Sr2Sn (Pnma, #62) was studied in PBEsol, where its unit cell volume (Z = 4) equals 439.6 Å³ and its volume per atom equals 36.64 Å³.

Sr2Cu2MgO2S2 (I4/mmm, #139) was studied in MACE-MPA-0 (machine-learned potential), where its volume of the conventional unit cell equals 291.5 Å³ and its number of formula units Z equals 2.

HeCoF3 (P4/mbm) was studied in HSE06, where its unit cell volume (Z = 2) equals 111.8 Å³.

SrAg (R-3m) was studied in vdW-DF3-opt2, where its cell volume (hexagonal axes, 12 atoms) equals 425.2 Å³.

V2Cu5Ni (P-4m2, #115) was studied in PBEsol, where its unit cell volume (8 atoms) equals 93.16 Å³.

Within PBEsol, CsCl-type HfRu is found to have a cell volume V of 32.85 Å³ and a number of formula units Z of 1.

LaYMgO4 (P2_1/c, #14) was studied in r2SCAN, where its unit cell volume equals 378.0 Å³ and its number of formula units Z equals 4.

Mg2HgZn3O6 (P3m1) was studied in LDA, where its cell volume V (12 atoms) equals 146.2 Å³.

cubic perovskite calcium stannate was studied in vdW-DF, where its unit cell volume equals 70.47 Å³ and its number of formula units Z equals 1.

Within PBEsol, WTa3C4 (Amm2, #38) is found to have a unit-cell volume of 215.3 Å³ and a number of atoms in the cell of 16.

Within r2SCAN+U, NaTl2Cr3F12 (C2/m, #12) is found to have a cell volume (Z = 2) of 547.2 Å³.

Within PBEsol, Cu4SeO (P-43m, #215) is found to have a unit cell volume of 101.5 Å³, a number of atoms in the cell of 6 and a volume per atom of 16.92 Å³.

TiLi3 (Pm-3m, #221) was studied in PBE, where its unit cell volume equals 72.19 Å³ and its number of formula units Z equals 1.

Li2AuP (P6_3/mmc, #194) was studied in PBEsol, where its volume of the unit cell equals 119.8 Å³ and its number of atoms in the cell equals 8.

Within LDA, beta-BiI (C2/m) is found to have a unit-cell volume (16 atoms) of 603.2 Å³.

PdAuIn2 (P-3m1, #164) was studied in PBEsol, where its unit cell volume (Z = 1) equals 83.22 Å³.

Within LDA, Na7LiO4 (P-43m, #215) is found to have a conventional cell volume of 151.3 Å³ and a number of formula units Z of 1.

KTP-type thallium titanyl phosphate was studied in HSEsol, where its unit cell volume equals 868.5 Å³ and its number of atoms in the cell equals 64.

In2Ga4N3As3 (P3m1, #156) was studied in PBE, where its cell volume (Z = 1) equals 212.1 Å³.

cubic HfO2 (Fm-3m) was studied in PBEsol, where its unit cell volume (12 atoms) equals 128.5 Å³.

Within BEEF-vdW, ScInSb2S6 (R3m, #160) is found to have a cell volume V (hexagonal axes) of 753.5 Å³ and a number of atoms in the cell of 30.

germanium-IV was studied in LDA, where its conventional cell volume (16 atoms) equals 321.9 Å³.

RbK3Na2Sb2 (P3m1, #156) was studied in LC-ωPBE, where its unit-cell volume (8 atoms) equals 301.4 Å³ and its volume per atom equals 37.68 Å³.

Ta3W6NbMo2 (Immm) was studied in HSE06, where its cell volume V equals 391.4 Å³, its number of formula units Z equals 2 and its volume per atom equals 16.31 Å³.

TaCu (R-3m, #166) was studied in PBEsol, where its cell volume V (hexagonal axes) equals 90.35 Å³ and its number of formula units Z equals 3.

Within rev-vdW-DF2, Ge2SeTe (P2_1/m, #11) is found to have a conventional cell volume of 204.8 Å³ and a number of formula units Z of 2.

Co8H (P-3m1, #164) was studied in r2SCAN, where its unit-cell volume equals 87.12 Å³, its number of formula units Z equals 1 and its volume per atom equals 9.680 Å³.

MgGaAlO4 (Imma, #74) was studied in r2SCAN, where its unit cell volume equals 269.9 Å³ and its number of formula units Z equals 4.

Within rev-vdW-DF2, Pb6Se2SBr6 (C2/m) (remark: doubtful: it relaxed to a cell whose proportions differ from the given one's by over 8%) is found to have a volume of the unit cell (30 atoms) of 974.0 Å³.

Within r2SCAN, CeNi3 (Immm, #71) is found to have a unit-cell volume (24 atoms) of 355.0 Å³ and a volume per atom of 14.79 Å³.

Within r2SCAN+rVV10, Ni2MoS5 (C2/m, #12) is found to have a volume of the conventional unit cell of 519.4 Å³ and a number of atoms in the cell of 32.

Li3SbSe4 (I-42m, #121) was studied in r2SCAN, where its unit-cell volume equals 405.3 Å³ and its number of atoms in the cell equals 16.